First-principles data

Task: estimate the DFT-PBE result for tetragonal F6 Mo1 Rb1 (#132).
Answer: magnetic moment 0.00 μB/formula unit